formula; space group; system; functional; result
trigonal LaAl2Ge2; P-3m1; +2% uniaxial deformation along [0001]; PBEsol; "DOS within ~0.2 eV of EF 0.376 states/eV per atom; ħω_p (directional average) 4.362 eV; free-carrier plasma energy in the ab plane 5.090 eV; Drude plasma frequency for light polarized along c 2.296 eV; product of resistivity and electron mean free path, averaged over directions 17.51 10⁻¹⁶ Ω m²; basal-plane resistivity scaling figure of merit (ρ0λ) 13.16 10⁻¹⁶ Ω m²"
tetragonal Be(CN)2; P42nm; -; optB86b-vdW; "density 1.32 g/cm3; E_compound − E_competing phases 389 meV per atom"